Calculated properties

We ran HISS on YAl2N3 [No. 36] and found that its computed band gap is 3.99 eV.

When NbMnAu2 [P4/mmm] is calculated with r2SCAN, the resistivity–mean free path product along the worst axis is 30.2 ×10⁻¹⁶ Ω m².

When FeRhAs [No. 11] is calculated with r2SCAN, the V/N is 13.8 A^3/atom.

We ran r2SCAN on the (11-20) surface of SiI2 [R-3] and found that its surface energy per unit area is 0.01 J/m².

When Zr2AuIn2 [No. 141] is calculated with r2SCAN, the density is 8.92 g/cm^3, the decomposition energy (negative if stable) is 86 meV per atom, the cohesive energy E_c is 4.38 eV atom⁻¹ and the density of states at the Fermi energy is 0.39 per eV per atom.

We ran r2SCAN on Ti2Nb4Ge3C3 [No. 15] and found that its main component V_zz of the EFG tensor at Ti is -0.37 ×10²¹ V/m², its electric field gradient asymmetry η at the titanium nucleus is 0.20, its Ti quadrupolar coupling constant C_Q (absolute value) is 2.19 MHz and its frequency of the uppermost Ti NQR line is 0.468 MHz.

When IrPtCu6 [P4/mmm] is calculated with PBEsol, the lowest zone-centre optic mode frequency (negative when imaginary) is 91.41 cm^-1, the ρ_ph(300 K) in the ab plane is 8.389 μΩ cm, the phonon contribution to the c-axis resistivity at 300 K is 7.763 μΩ cm, the dimensionless electron–phonon coupling λ_el-ph is 0.222 and the electron MFP at 300 K is 11.81 nm.

We ran r2SCAN on NH4BAsO4F [No. 9] (remark: signs depend on the cell's orientation) and found that its d12 (SHG) is -1.30 pm/V, its d32 (SHG) is 0.80 pm/V, its d13 (SHG) is 0.74 pm/V, its d31 (SHG) is 0.56 pm/V, its d11 (SHG) is -0.48 pm/V and its d33 (SHG) is 0.26 pm/V.

When Sr2Ag2In [No. 15] is calculated with r2SCAN, the elastic stiffness constant C44 is 16.8 GPa, the elastic stiffness constant C55 is 21.8 GPa, the elastic stiffness constant C66 is 14.2 GPa, the elastic stiffness constant C15 is -4.7 GPa, the elastic stiffness constant C25 is 0.3 GPa and the elastic stiffness constant C35 is -2.8 GPa.

When La2InSb [No. 63] is calculated with r2SCAN+rVV10, the Im ε_inter at ħω = 3 eV is 10 and the Im ε_inter at ħω = 5 eV is 9.5.

We ran r2SCAN on Mg2SnN [P63/mmc] and found that its minimum Mg–N interatomic distance is 2.12 Å and its shortest Sn–Sn bond length is 3.22 Å.

When Ca2Au2Ge [No. 15] is calculated with r2SCAN, the Ge quadrupolar coupling constant C_Q (absolute value) is 19.6 MHz and the frequency of the uppermost Ge NQR line is 3.20 MHz.